Crystal  Symmetry  Method  Remark  Magnetic moment [μB per formula unit]
ScTaNi2Pt4  Pmm2  r²SCAN  -  0.00
KO6PaSr3  R-3c  r²SCAN  -  0.00
Fe2PS5  Imma  PBEsol  another spin order may be lower  0.56
RbCdAs  P63/mmc  HSEsol  -  0.00